Zr₀.₄La₀.₃₁Hf₀.₂₉OxNy glass (N/(N+O) = 0.06) by r2SCAN with HSE06's shift (remark: a learned potential made the glass) → theoretical Tauc gap 4.298 eV, refractive index at 633 nm 2.127
As₃₈Se₃₃Si₂₉ glass by r2SCAN with HSE06's shift (remark: a learned potential made the glass; this method failed a lab check: Tauc gap, between like materials) → theoretical Tauc gap 1.713 eV
Si₀.₇₆Al₀.₁₆Sr₀.₀₈O₁.₈₄ glass by r2SCAN with HSE06's shift (remark: a learned potential made the glass) → theoretical Tauc gap 6.917 eV, refractive index at 633 nm 1.498
Al₀.₆₃Hf₀.₃₇O₁.₆₈₅ glass by r2SCAN with HSE06's shift (remark: a learned potential made the glass) → theoretical Tauc gap 5.876 eV, refractive index at 633 nm 1.843